GAM predicts that As2 Mg1 Na2 Zn1 in P-4m2, No. 115 (remark: without LO-TO splitting) has a highest-frequency Γ mode without LO–TO splitting of 261 1/cm.
r2SCAN meta-GGA gives CoPd2Al3 in P4/mmm a principal EFG component V_zz at the Pd site of -0.33 ×10²¹ V/m², a Pd quadrupolar asymmetry parameter η_Q of 0.00, a magnitude of C_Q(Pd) of 5.29 MHz and a position of the highest-frequency peak in the palladium NQR spectrum of 1.59 MHz.
r2SCAN meta-GGA predicts that Ac2 In1 Tl1 in Fm-3m, No. 225 has a Fermi-level density of states of 0.66 per eV per atom.
r²SCAN with HSE06 band edges predicts that Sr(Ag) in tetragonal silver indium disulfide has a (0/1+) donor level above the valence band of 1.44 eV and a donor ionization energy (0/1+) of 0.02 eV.
r²SCAN+U gives a neutral Ca vacancy in Ca2MnAlO5 in Ima2 (Ca-rich) a formation energy of the unrelaxed defect of 8.52 eV and a Δμ_tot of -2 Bohr magnetons.
r2SCAN meta-GGA gives As1 Be1 H1 Sr1 in P3m1, No. 156 a CBM effective mass of 0.54 m_e.
r²SCAN+U+rVV10 and HSE06 predicts that Mn3 Se4 V1 in P-43m, No. 215 (remark: signs depend on the cell's orientation) has a piezo coefficient d15 of -9.8 pC/N, a piezo coefficient d22 of 1.3 pC/N, a piezo coefficient d31 of 0.0 pC/N and a piezo coefficient d33 of -0.8 pC/N.
a learned potential gives non-crystalline (SiO2)0.634(La2O3)0.242(TiO2)0.124 a mass density of 4.138 g cm⁻³, a number density of atoms of 68.386 atoms/nm³ and a mean coordination number (CN) of cations of 5.400.
r2SCAN meta-GGA predicts that Cu3Si in Fm-3m has a Cu-3d N(E_F) per eV per Cu atom of 0.081 and a Si-3p N(E_F) per eV per Si atom of 0.37.
r2SCAN meta-GGA gives Al1 Co5 in Cmmm, No. 65 a stiffness matrix element C44 of 146 GPa, a stiffness matrix element C55 of 132 GPa and a stiffness matrix element C66 of 157 GPa.
G0W0+BSE gives HfZr2TiO8 in P-42m (-0.5% biaxial strain in the (100) plane) a binding energy of the lowest Q = 0 exciton of 0.618 eV, a spectral position of the lowest-energy bright exciton of 4.832 eV and a real part of the complex refractive index at 589 nm with excitonic effects of 2.312.
r2SCAN meta-GGA predicts that a (210)-oriented B27 titanium monosilicide surface has a WF of 4.43 eV.
r²SCAN+rVV10 predicts that Cs1 I2 K2 O1 Rb1 in I4mm, No. 107 has a ΔE_f of -1.54 eV per atom.
r²SCAN with spin–orbit coupling gives electrons in α-NaFeO2-type SrHfN2 in R-3m (remark: The undoped crystal's own electrons and holes change the coefficient by 10 μV/K or more up to 10¹⁸ per cm³ at 600 K and up to 10¹⁹ at 900 K, and the second set's often at heavier doping and lower temperature too. Those values hang on the gap, and on giving electrons and holes the same relaxation time. r2SCAN usually makes a gap too narrow. HSE06 gives these bands a gap of 1.13 eV) a S (300 K, doping 1e+18 cm⁻³) of -458 μV K⁻¹, a S (300 K, doping 1e+19 cm⁻³) of -264 μV K⁻¹, a S (300 K, doping 1e+20 cm⁻³) of -100 μV K⁻¹ and a S (300 K, doping 1e+21 cm⁻³) of -25 μV K⁻¹.
r2SCAN meta-GGA gives Ni9 V1 Zr2 in P4/mmm, No. 123 a plasma frequency of 2.32 eV, a v_F,rms of 2.61 ×10⁵ m/s, a resistivity–mean free path product (ρλ) of 32.4 ×10⁻¹⁶ Ω m², a minimum unscreened plasma frequency of 1.84 eV, an ω_p,max of 2.53 eV and a ρλ along the most favorable axis of 26.4 ×10⁻¹⁶ Ω m².
r²SCAN with spin–orbit coupling predicts that F6 Ga2 Mg1 in C2/c, No. 15 has a valence-band spin splitting Δ_v of 0.00 meV, a linear-in-k valence-band spin-splitting parameter of 0.00 eV Å, a CB spin splitting of 0.00 meV and a k-linear conduction-band spin-splitting coefficient of 0.00 eV Å.
r2SCAN meta-GGA predicts that Fe1 Nb4 Os3 Sb4 in P-43m, No. 215 has a net spin moment of 0.00 Bohr magnetons per atom.
r²SCAN+rVV10 with HSE06 band edges predicts that rhombohedral Ga2O3(0001) grown on c-BN(111)B has a valence band offset E_v(Ga2O3) − E_v(BN) of -4.14 eV and a conduction band offset E_c(Ga2O3) − E_c(BN) of -5.29 eV.
r2SCAN meta-GGA predicts that Ca2 Hf1 P4 Sc1 in P2/m, No. 10 has a worst-axis ρ_0λ of 49.7 ×10⁻¹⁶ Ω m².
HSE06 hybrid DFT predicts that v(Tl) in H1 Li1 O3 P1 Tl1 in C2, No. 5 has a (2−/1−) double acceptor level above the valence band of 5.05 eV and a (2−/1−) double acceptor level below the conduction band of 0.09 eV.
r2SCAN meta-GGA predicts that the (211) surface of V5Ge3 in I4/mcm has a surface energy per unit area of 1.93 J m-2.
DD-RSH-CAM gives Li(Sn) in α-stannous selenide an acceptor ionization energy (1−/0) of 0.00 eV and a (1−/0) acceptor level below the conduction band of 0.96 eV.
HSE06 hybrid DFT predicts that Ba1 Cu1 Ga2 in Cmcm, No. 63 has a calculated E_g of 0.00 eV.
r2SCAN meta-GGA gives F1 Na2 O3 Sb1 in I4mm, No. 107 an ε(0) of 24.2.